HfMoN₂F₂ in P4̄m2
functional: revPBE
conventional cell volume (6 atoms): 68.33 Å³

Gd₃CuAg₂O₆ in C2/m
functional: MACE-MPA-0 (machine-learned potential)
conventional cell volume: 415.1 Å³
number of atoms in the cell: 24